{"formula": "cubic indium mononitride", "xc": "r2SCAN50", "unit cell volume [Å³]": 119.9, "number of formula units Z": 4, "volume per atom [Å³]": 14.98}
{"formula": "ZrV2B2", "sg": "#139", "xc": "SevenNet-0 (machine-learned potential)", "conventional cell volume (Z = 2) [Å³]": 115.4}
{"formula": "NaPbIrH6", "sg": "#216", "xc": "SevenNet-0 (machine-learned potential)", "volume of the conventional unit cell (Z = 4) [Å³]": 396.3}
{"formula": "EuHg", "sg": "R-3m", "xc": "PET-OMat-S (machine-learned potential)", "remark": "doubtful: it relaxed to a cell whose proportions differ from the given one's by over 8%", "volume of the unit cell (hexagonal axes) [Å³]": 208.4, "number of atoms in the cell": 6}
{"formula": "ZnGaSi2P4", "sg": "#5", "xc": "r2SCAN+rVV10", "volume of the conventional unit cell [Å³]": 2460, "number of atoms in the cell": 128}
{"formula": "KLi3Br4", "sg": "#221", "xc": "DFT-r2SCAN", "unit cell volume [Å³]": 205.4, "number of formula units Z": 1, "volume per atom [Å³]": 25.67}
{"formula": "pyrite-type palladium diselenide", "xc": "DFT (LDA)", "unit cell volume [Å³]": 226.3, "number of atoms in the cell": 12}
{"formula": "Zn4HfSiO8", "sg": "#82", "xc": "MACE-MPA-0 (machine-learned potential)", "unit cell volume (Z = 2) [Å³]": 361.6}